First-principles data

At the r²SCAN level, CaRh2GaSn (P4/nmm) shows a states at Fermi level with spin-orbit coupling of 0.50 per eV per atom.
According to r²SCAN, Mg2IrAu intermetallic (P4/mmm) has a states at Fermi level with spin-orbit coupling of 0.30 per eV per atom.
At the r²SCAN level, Ag12Al3Sn intermetallic (P4/mmm) shows a states at Fermi level with spin-orbit coupling of 0.31 per eV per atom.
At the r²SCAN+rVV10 level, barium palladium uranium sulfide (Ba2PdUS5) (Cmc21) shows a states at Fermi level with spin-orbit coupling of 0.47 per eV per atom.